Computed values

Compound; Space group; System; Functional; Result
AuFe3Pd6; P2_1/m; -; DFT (r2SCAN); "hull distance 40 meV atom⁻¹; cohesion energy 4.32 eV/atom; DOS at the Fermi level 0.52 per eV per atom; γ_band 12.2 mJ/(mol K²); calculated density 11.36 g/cm3; energy of formation including the spin-orbit interaction -0.120 eV/atom"
Mo2Rh9Zn; P4/mmm; -; DFT (r2SCAN); "hull distance 11 meV atom⁻¹; cohesion energy 5.38 eV/atom; DOS at the Fermi level 0.69 per eV per atom; γ_band 19.6 mJ/(mol K²); calculated density 11.75 g/cm3"
H2O12S3Th; P-1; -; DFT (r2SCAN); "C_v(50 K) 59 J/(mol K); C_v(100 K) 126 J/(mol K); C_v(200 K) 209 J/(mol K); C_v(298 K) 265 J/(mol K); C_v(600 K) 362 J/(mol K); C_v(1000 K) 407 J/(mol K)"
Al2Co4La3; C2/m; -; DFT (r2SCAN); "hull distance 100 meV atom⁻¹; cohesion energy 4.38 eV/atom; DOS at the Fermi level 0.63 per eV per atom; γ_band 13.50 mJ/(mol K²); calculated density 6.35 g/cm3"
CuNiRuSi; F-43m; -; DFT (r2SCAN); "hull distance 101 meV atom⁻¹; cohesion energy 5.17 eV/atom; DOS at the Fermi level 0.44 per eV per atom; γ_band 4.16 mJ/(mol K²); calculated density 8.96 g/cm3"
CeNiTl; P-62m; element: Ni; PBEsol, harmonic, at constant volume; constant-volume heat capacity at 298 K (PBEsol, harmonic approximation) 72.9 J/(mol K)
AlHfMoNb; F-43m; -; DFT (r2SCAN); "hull distance 100 meV atom⁻¹; cohesion energy 5.74 eV/atom; DOS at the Fermi level 0.10 per eV per atom; γ_band 0.96 mJ/(mol K²); calculated density 9.30 g/cm3; energy of formation including the spin-orbit interaction -0.238 eV/atom"
CoSeTe; P2_13; -; DFT (r2SCAN); "hull distance 22 meV atom⁻¹; cohesion energy 3.40 eV/atom; DOS at the Fermi level 0.31 per eV per atom; γ_band 2.19 mJ/(mol K²); calculated density 7.62 g/cm3; energy of formation including the spin-orbit interaction -0.225 eV/atom"
Ga4NiRhY2; Amm2; -; DFT (r2SCAN); "hull distance 18 meV atom⁻¹; cohesion energy 4.48 eV/atom; DOS at the Fermi level 0.51 per eV per atom; γ_band 9.68 mJ/(mol K²); calculated density 7.26 g/cm3"
HfMg2Zn3; P4/mmm; -; DFT (r2SCAN); "hull distance 50 meV atom⁻¹; cohesion energy 2.51 eV/atom; DOS at the Fermi level 0.35 per eV per atom; γ_band 4.92 mJ/(mol K²); calculated density 6.78 g/cm3; energy of formation including the spin-orbit interaction -0.141 eV/atom"
WFe2Ni; P4/mmm; -; DFT (r2SCAN); "hull distance 254 meV atom⁻¹; cohesion energy 5.29 eV/atom; DOS at the Fermi level 0.49 per eV per atom; γ_band 4.60 mJ/(mol K²); calculated density 12.4 g/cm3; energy of formation including the spin-orbit interaction 0.199 eV/atom"
Au2Ti; I4/mmm; +2.4% (100) biaxial strain; PBEsol+DMFT; electronic specific heat coefficient C_el/T 10.323 mJ/(mol K²)